Calculated properties

| Crystal | Space group | Method | Inverse range of the screening [Å⁻¹] |
|---|---|---|---|
| rhombohedral Al4C3 | R-3m | a fit to the RPA's screening (on r2SCAN's bands) | 1.33 |